{"compound": "orthorhombic CeBS₃ (cerium thioborate)", "space_group": "Pna2₁", "system": "evaluated at temperature T = 300 K", "method": "r²SCAN", "frequency below which heat is carried in 100 nm grains (50%) [cm-1]": 46, "frequency below which heat is carried in 100 nm grains (90%) [cm-1]": 117}
{"compound": "GaN", "space_group": "P42/mnm", "system": "at 600 K", "method": "r²SCAN", "frequency below which heat is carried in 100 nm grains (50%) [cm-1]": 140, "frequency below which heat is carried in 100 nm grains (90%) [cm-1]": 242}
{"compound": "orthorhombic Pd₂Sn", "space_group": "Pnma", "system": "evaluated at temperature T = 300 K", "method": "r²SCAN", "frequency below which heat is carried in 100 nm grains (50%) [cm-1]": 53, "frequency below which heat is carried in 100 nm grains (90%) [cm-1]": 128}
{"compound": "trigonal ZnNiCoF₆", "space_group": "P-31c", "system": "evaluated at temperature T = 300 K", "method": "r2SCAN+U", "frequency below which heat is carried in 100 nm grains (50%) [cm-1]": 88, "frequency below which heat is carried in 100 nm grains (90%) [cm-1]": 215}